DFT-r2SCAN gives TaRuSb (F-43m) a mean atomic volume of 19.4 Å3/atom.